Task: estimate the r2SCAN+rVV10 with HSE06 band edges result for O on Se's site in Sn2P2Se6 (space group P21/c) (site 4e at 0.1 0.19 0.94, in the growth that favours it most).
Answer: formation energy at the VBM for charge state 0 0.53 eV, formation energy at the VBM for charge state -1 2.43 eV and formation energy at the VBM for charge state -2 3.37 eV

Q: What does r2SCAN+rVV10 with HSE06 band edges give for F substituting for Te (F_Te) in cubic ZnMg3Te4 (space group P-43m) (in the growth that favours it most)?
A: The formation energy at the VBM for charge state +1 is 0.35 eV, the formation energy at the VBM for charge state 0 is 2.62 eV and the formation energy at the VBM for charge state -1 is 4.27 eV.

Q: What does r2SCAN with HSE06 band edges give for Cu on the Au site (Cu_Au) in hexagonal Ga2AuCuO4 (space group P-6m2) (in the growth that favours it most) (remark: Its formation energy is below zero at every Fermi level, so either the crystal takes up this defect in bulk, or a competing phase that would limit it isn't listed)?
A: The formation energy at the VBM for charge state 0 is -0.66 eV.

Task: estimate the r2SCAN+rVV10 with HSE06 band edges result for a S vacancy defect (Vac_S) in monoclinic Ac3Si2S8I (space group C2/c) (site 8f at 0.22 0.43 0.41, in the growth that favours it most) (remark: further charges may be stable).
Answer: formation energy at the VBM for charge state +2 -1.54 eV, formation energy at the VBM for charge state +1 0.17 eV, formation energy at the VBM for charge state 0 1.56 eV, formation energy at the VBM for charge state -1 5.21 eV and formation energy at the VBM for charge state -2 8.89 eV

Q: What does r2SCAN with HSE06 band edges give for Be substituting for B (Be_B) in calcite-type InBO3 (in the growth that favours it most) (remark: further charges may be stable)?
A: The formation energy at the VBM for charge state +1 is 2.66 eV, the formation energy at the VBM for charge state 0 is 2.13 eV and the formation energy at the VBM for charge state -1 is 3.76 eV.

Task: estimate the r2SCAN with HSE06 band edges result for Al on Zn's site in Sr2ZnO3 (space group Pnma) (in the growth that favours it most).
Answer: formation energy at the VBM for charge state +1 -2.27 eV and formation energy at the VBM for charge state 0 2.00 eV

Q: What does r2SCAN with HSE06 band edges give for O on F's site in elpasolite Cs2NaScF6 (space group Fm-3m) (in the growth that favours it most)?
A: The formation energy at the VBM for charge state +2 is -0.57 eV, the formation energy at the VBM for charge state 0 is 1.55 eV and the formation energy at the VBM for charge state -1 is 6.14 eV.

Q: What does r2SCAN with HSE06 band edges give for a Ga vacancy defect (Vac_Ga) in cubic GaLiK2F6 (space group Fm-3m) (in the growth that favours it most)?
A: The formation energy at the VBM for charge state 0 is 4.34 eV, the formation energy at the VBM for charge state -2 is 8.75 eV and the formation energy at the VBM for charge state -3 is 13.92 eV.

Task: estimate the r2SCAN with HSE06 band edges result for Cd on the K site (Cd_K) in monoclinic Cd2K3SbO6 (space group C2/m) (site 2a at 0 0 0, in the growth that favours it most) (remark: further charges may be stable).
Answer: formation energy at the VBM for charge state +1 -1.86 eV

Task: estimate the r2SCAN with HSE06 band edges result for S on the F site (S_F) in monoclinic HfKS2F (space group P2_1/m) (in the growth that favours it most) (remark: further charges may be stable).
Answer: formation energy at the VBM for charge state 0 1.58 eV and formation energy at the VBM for charge state -1 2.95 eV

Task: estimate the r2SCAN with HSE06 band edges result for K substituting for Ba (K_Ba) in double perovskite NbTmBa2O6 (in the growth that favours it most).
Answer: formation energy at the VBM for charge state +1 0.98 eV, formation energy at the VBM for charge state 0 1.23 eV and formation energy at the VBM for charge state -1 1.85 eV

Q: What does r2SCAN+rVV10 with HSE06 band edges give for the H interstitial (H_i) in orthorhombic InAsS3 (space group Cmc2_1) (in the growth that favours it most)?
A: The formation energy at the VBM for charge state +1 is 0.13 eV, the formation energy at the VBM for charge state 0 is 1.56 eV and the formation energy at the VBM for charge state -1 is 2.02 eV.